Calculated properties

1. monoclinic Pt-Pd compound Pt5Pd7 (Cm): EAM (force field) unit cell volume 353.2 Å³, number of atoms in the cell 24
2. orthorhombic zirconium platinum silicide ZrPtSi2 (Pmn2_1): PBEsol unit cell volume (Z = 2) 123.8 Å³
3. cubic Ca-Au-Cu compound Ca2AuCu (Fm-3m): HSE06 unit cell volume (16 atoms) 382.4 Å³
4. monoclinic Na5HBr3F (Cm): PBEsol unit cell volume 426.8 Å³, number of formula units Z 2
5. LaYLu2O6 (P4/mmm): RPBE unit cell volume 152.0 Å³, number of formula units Z 1
6. Sc3Te4 (C2/m): PBEsol unit cell volume 385.8 Å³, number of formula units Z 2
7. Hf5CN4 (R-3m): LDA unit cell volume (hexagonal axes) 339.4 Å³, number of atoms in the cell 30
8. cubic perovskite RbMgF3 (Pm-3m): r2SCAN unit cell volume 66.90 Å³, number of atoms in the cell 5, volume per atom 13.38 Å³
9. rhombohedral strontium chromium fluoride SrCrF6 (R-3m): PBEsol unit cell volume (hexagonal axes) 297.6 Å³, number of atoms in the cell 24
10. Al28SiC20 (C2/m): r2SCAN unit cell volume 1153 Å³, number of formula units Z 2, volume per atom 11.77 Å³
11. Ra2BaIrO6 (P-1): r2SCAN unit cell volume (50 atoms) 850.0 Å³
12. tetragonal lithium strontium nitride LiSrN (P4/mmm): r2SCAN+rVV10 unit cell volume (3 atoms) 54.90 Å³
13. orthorhombic URe2SiC (Cmcm): r2SCAN unit cell volume (Z = 4) 313.0 Å³
14. Mg2Zn4S2Te3Se (C2): LDA unit cell volume (24 atoms) 600.5 Å³
15. orthorhombic Nb-Mo compound NbMo (Cmmm): PBEsol unit cell volume (Z = 2) 65.12 Å³, volume per atom 16.28 Å³
16. cubic manganese copper telluride MnCu3Te4 (P-43m): PBEsol unit cell volume (Z = 1) 189.3 Å³